{"compound": "diopside (MgCaSi2O6)", "method": "revPBE+D3", "electronic part of the relative permittivity (ε_el)": 3.01}
{"compound": "Ni2P2O7", "space_group": "C2/m", "method": "hybrid DFT (HSE06)", "electronic part of the relative permittivity (ε_el)": 3.10, "refractive index n": 1.76, "Δn": 0.026, "normal-incidence reflectivity from ε_∞": 0.076, "α_el [Å³ per formula unit]": 11.4}
{"compound": "ZnKAs", "space_group": "P6_3/mmc, hexagonal", "method": "r2SCAN and r2SCAN+rVV10", "electronic part of the relative permittivity (ε_el)": 8.27, "ε_ion": 3.32, "refractive index n": 2.88, "Δn": 1.123, "normal-incidence reflectivity from ε_∞": 0.234, "α_el [Å³ per formula unit]": 13.0}
{"compound": "Cu2CdSiS4", "space_group": "I-42m", "method": "DFT (r2SCAN)", "electronic part of the relative permittivity (ε_el)": 6.81, "ε_ion": 2.70, "refractive index n": 2.61, "Δn": 0.003, "normal-incidence reflectivity from ε_∞": 0.199, "α_el [Å³ per formula unit]": 24.0}